Simulation summary

When a 2D form of ZnSnO₃ (2L, parallel orientation, O eclipsing O) is calculated with BEEF-vdW, the interlayer binding energy E_b of the two sheets is 0.147 J/m².